barium zirconium niobium oxide (Ba₂ZrNbO₆) in P4/mmm | DFT-PBEsol | unit cell volume (Z = 1): 140.7 Å³
Ag₂GePbSe₄ in I4̄ | PET-OMat-S (machine-learned potential) | volume of the conventional unit cell (16 atoms): 475.4 Å³
C₁₀H₉ClN₂O₄ in Pc | r²SCAN+rVV10 | cell volume V (52 atoms): 509.6 Å³ | volume per atom: 9.800 Å³
CuHg2BS4 in I-4 | PET-OMat-S (machine-learned potential) | cell volume: 314.6 Å³ | number of formula units Z: 2 | volume per atom: 19.66 Å³